DFT results

According to r2SCAN, tetragonal CaZr(AsO4)2 (I-4m2, tetragonal) has a S_vib(50 K) of 10 J/(mol K), a S_vib(100 K) of 47 J/(mol K), a S_vib(200 K) of 137 J/(mol K), a S_vib(298 K) of 215 J/(mol K), a S_vib(600 K) of 388 J/(mol K) and a S_vib(1000 K) of 530 J/(mol K).